Calculated properties

At the DFT (r2SCAN) level, monoclinic RhCa2Rb3O6 [C2/m, No. 12] shows an energy above hull (E_hull) of 35 meV per atom, an E_coh per atom of 4.27 eV per atom and a crystal density of 4.73 g/cm3.
At the DFT (r2SCAN) level, monoclinic Tb2PrK3O6 [C2/m, No. 12] (remark: 4f levels left out) shows an energy above hull (E_hull) of 7 meV per atom and a crystal density of 5.51 g/cm3.
At the DFT (r2SCAN) level, tetragonal K2RbIF8 [I-4m2, No. 119] shows an energy above hull (E_hull) of 41 meV per atom, an E_coh per atom of 3.22 eV per atom, a crystal density of 3.53 g/cm3 and a formation energy E_f calculated with spin–orbit coupling (SOC) of -2.318 eV per atom.
At the r2SCAN+rVV10 level, trigonal LuDyCs2S4 [P-3m1, No. 164] (remark: 4f levels left out) shows an energy above hull (E_hull) of 2 meV per atom and a crystal density of 5.45 g/cm3.
At the r2SCAN+rVV10 level, tetragonal SnGaYBr6 [P4_2nm, No. 102] shows an energy above hull (E_hull) of 78 meV per atom, an E_coh per atom of 3.48 eV per atom, a crystal density of 4.02 g/cm3 and a formation energy E_f calculated with spin–orbit coupling (SOC) of -1.280 eV per atom.
According to DFT (r2SCAN), monoclinic ScRb2F5 [C2/m, No. 12] has an energy above hull (E_hull) of 0.0 meV per atom, an E_coh per atom of 4.94 eV per atom and a crystal density of 3.73 g/cm3.
At the DFT (r2SCAN) level, tetragonal neodymium oxyhydride (NdHO) [P4/nmm, No. 129] (remark: 4f levels left out) shows an energy above hull (E_hull) of 25 meV per atom and a crystal density of 6.17 g/cm3.
At the r2SCAN+U level, triclinic Ta2Fe2LaSr3O12 [P1, No. 1] shows an energy above hull (E_hull) of 5 meV per atom, a crystal density of 6.95 g/cm3 and a formation energy E_f calculated with spin–orbit coupling (SOC) of -3.085 eV per atom.
According to DFT (r2SCAN), K2H(BH4) [Imm2] has an energy above hull (E_hull) of 54 meV per atom, an E_coh per atom of 2.81 eV per atom and a crystal density of 1.40 g/cm3.
According to r2SCAN+rVV10, triclinic YPSe3S [P-1, No. 2] has an energy above hull (E_hull) of 1 meV per atom, an E_coh per atom of 4.23 eV per atom and a crystal density of 4.17 g/cm3.
At the r2SCAN+rVV10 level, AlIrBr6 [C2] shows an energy above hull (E_hull) of 0.0 meV per atom, an E_coh per atom of 3.36 eV per atom, a crystal density of 5.47 g/cm3 and a formation energy E_f calculated with spin–orbit coupling (SOC) of -0.824 eV per atom.
At the r2SCAN+rVV10 level, orthorhombic InCuBaSe3 [Cmcm, No. 63] shows an energy above hull (E_hull) of 48 meV per atom, an E_coh per atom of 3.98 eV per atom and a crystal density of 6.23 g/cm3.
According to r2SCAN+rVV10, monoclinic C14H15N3OS [P2_1, No. 4] has an energy above hull (E_hull) of 205 meV per atom, an E_coh per atom of 4.88 eV per atom and a crystal density of 1.48 g/cm3.
According to r2SCAN+rVV10, monoclinic NpAg2Ba2S5 [C2/m, No. 12] has an energy above hull (E_hull) of 0.0 meV per atom, an E_coh per atom of 4.76 eV per atom, a crystal density of 5.88 g/cm3 and a formation energy E_f calculated with spin–orbit coupling (SOC) of -1.629 eV per atom.
At the DFT (r2SCAN) level, tetragonal PaBaCsO4 [I4mm, No. 107] shows an energy above hull (E_hull) of 39 meV per atom, an E_coh per atom of 6.12 eV per atom, a crystal density of 6.75 g/cm3 and a formation energy E_f calculated with spin–orbit coupling (SOC) of -3.214 eV per atom.
At the DFT (r2SCAN) level, monoclinic Cm4TiO4Se4 [C2/m, No. 12] shows an energy above hull (E_hull) of 0.0 meV per atom, an E_coh per atom of 5.96 eV per atom, a crystal density of 8.87 g/cm3, a total magnetic moment of 0.00 μB per formula unit and a formation energy E_f calculated with spin–orbit coupling (SOC) of -2.769 eV per atom.